Calculated properties

1. RhCo2NiAl4 intermetallic (P4/mmm, tetragonal): DFT (PBE) conventional cell volume 98.04 Å³, number of atoms in the cell 8, volume per atom 12.25 Å³
2. Nb2C (niobium carbide) (Pbcn, orthorhombic): MACE-MPA-0 (machine-learned potential) unit cell volume 169.1 Å³, number of atoms in the cell 12, volume per atom 14.09 Å³
3. CuO (copper oxide) (P42/mmc, tetragonal): WC unit cell volume 42.65 Å³, number of atoms in the cell 4
4. TaRhNiMn (I-4m2): r²SCAN+rVV10 (remark: not the ground state) unit-cell volume 109.9 Å³, number of formula units Z 2
5. TiPtSe4 (titanium platinum selenide) (P2/m, monoclinic): vdW-DF-cx unit cell volume 129.9 Å³, number of atoms in the cell 6, volume per atom 21.65 Å³
6. CuTe2Cl (P21/c, monoclinic): PET-OMat-S+D3(BJ) (machine-learned potential) volume of the conventional unit cell (16 atoms) 405.8 Å³, volume per atom 25.36 Å³
7. BaAu5 intermetallic (P6/mmm, hexagonal): DFT (PBEsol) conventional cell volume 129.1 Å³, number of atoms in the cell 6
8. Ti8VBi2 (C2/m): DFT (r2SCAN) unit cell volume 403.9 Å³, number of atoms in the cell 22, volume per atom 18.36 Å³
9. CsBaTeF (P4/nmm): PET-MAD-S 1.6+D3(BJ) (machine-learned potential) cell volume V 270.0 Å³, number of formula units Z 2
10. LaRu2Ge2B (P4/mmm): DFT (r2SCAN) unit-cell volume 98.28 Å³, number of atoms in the cell 6, volume per atom 16.38 Å³
11. W3Ni2Al4 intermetallic (C222, orthorhombic): EAM (force field) conventional cell volume (18 atoms) 288.4 Å³, volume per atom 16.02 Å³
12. YAg2Sn intermetallic (Fm-3m, cubic): PET-OMAD-S (machine-learned potential) unit cell volume (Z = 4) 329.6 Å³, volume per atom 20.60 Å³
13. Pd3Ag (Pm-3m): EAM (force field) unit cell volume (Z = 1) 60.68 Å³
14. Hf2ZrAl intermetallic (P4/mmm, tetragonal): SCAN unit cell volume (4 atoms) 80.00 Å³
15. CdHfN2 (I41/amd): DFT (PBEsol) cell volume V 200.1 Å³, number of formula units Z 4
16. IrCu (Pm-3m): DFT (PBEsol) volume of the unit cell (2 atoms) 25.40 Å³